Crystal, Symmetry, Method, Mean distance d_avg of the 12 nearest atoms from the Co site [Å]
monoclinic Pt2Pd2Co5, #12, PBEsol, 2.581